According to DFT (r2SCAN), MnRhTe (F-43m, no. 216) has a volume of the conventional unit cell of 231.4 Å³ and a number of atoms in the cell of 12. At the PET-OMAD-S (machine-learned potential) level, simple cubic Sn shows a volume of the conventional unit cell (1 atom) of 27.82 Å³ and a volume per atom of 27.82 Å³. At the PET-OMat-S (machine-learned potential) level, Al2BiIn2P3 (Amm2, no. 38) shows a volume of the conventional unit cell of 420.9 Å³ and a number of formula units Z of 2. According to r²SCAN+D3(BJ), Bi2Sb4SeTe8 (Cm, no. 8) has a volume of the conventional unit cell (Z = 2) of 985.5 Å³. According to MACE-MPA-0 (machine-learned potential), CoFe2Ge (F-43m, no. 216) has a volume of the conventional unit cell of 189.5 Å³, a number of atoms in the cell of 16 and a volume per atom of 11.84 Å³. At the r²SCAN+rVV10 level, CaLa2PtO (P4/mmm) shows a volume of the conventional unit cell (5 atoms) of 113.1 Å³. At the DFT (r2SCAN) level, Zn2ZrF8 (C2/m) shows a volume of the conventional unit cell of 278.9 Å³ and a number of formula units Z of 2. At the DFT (r2SCAN) level, t-LaO4V shows a volume of the conventional unit cell of 364.7 Å³, a number of atoms in the cell of 24 and a volume per atom of 15.20 Å³. At the r²SCAN+U level, CrO2 (Pbcn) shows a volume of the conventional unit cell (24 atoms) of 225.6 Å³. According to DFT (r2SCAN), NaLuS2 (R-3m) has a volume of the conventional unit cell (hexagonal axes, 12 atoms) of 259.4 Å³. According to hybrid DFT (HSE06), Pt2Cu3 (R-3m) has a volume of the conventional unit cell (hexagonal axes, Z = 3) of 201.6 Å³. According to PET-OMAD-S (machine-learned potential), Ca3Cd4P6Sr (Cm, no. 8) has a volume of the conventional unit cell of 616.2 Å³ and a number of formula units Z of 2. According to Stillinger-Weber (force field), Hg3S2Se (Imm2) has a volume of the conventional unit cell (Z = 2) of 313.0 Å³. According to DFT (r2SCAN), Bi2Cu3LaO3Se3 (Pmmn, no. 59) has a volume of the conventional unit cell of 422.9 Å³ and a number of formula units Z of 2. According to r²SCAN+rVV10, defect chalcopyrite In2Te4Zn has a volume of the conventional unit cell of 467.7 Å³ and a number of atoms in the cell of 14. According to DFT (r2SCAN), Ba2GeSn5 (I4mm, no. 107) has a volume of the conventional unit cell of 521.1 Å³ and a number of formula units Z of 2. At the DFT-LDA level, O4SnTe (Cmmm, no. 65) shows a volume of the conventional unit cell (12 atoms) of 156.8 Å³. According to DFT (r2SCAN), K2LiNaSe4Zn2 (C222, no. 21) has a volume of the conventional unit cell of 490.7 Å³ and a number of formula units Z of 2. At the r²SCAN+rVV10 level, N7NbTi4Zr2 (R-3m, no. 166) shows a volume of the conventional unit cell (hexagonal axes, 42 atoms) of 435.7 Å³. At the r²SCAN+rVV10 level, BaRu2Sb2 (I4/mmm, no. 139) shows a volume of the conventional unit cell of 240.8 Å³ and a number of formula units Z of 2. At the MS-PBEl level, Al5CuTi4 (P-6m2, no. 187) shows a volume of the conventional unit cell of 161.1 Å³, a number of atoms in the cell of 10 and a volume per atom of 16.11 Å³. At the SOGGA level, cinnabar-phase CdTe shows a volume of the conventional unit cell (Z = 3) of 179.3 Å³ and a volume per atom of 29.89 Å³. According to DFT (r2SCAN), Y2Co2Cu (Immm) has a volume of the conventional unit cell of 180.3 Å³ and a number of formula units Z of 2. At the DFT (r2SCAN) level, In3S4 (R-3m, no. 166) shows a volume of the conventional unit cell (hexagonal axes, Z = 3) of 482.6 Å³ and a volume per atom of 22.98 Å³.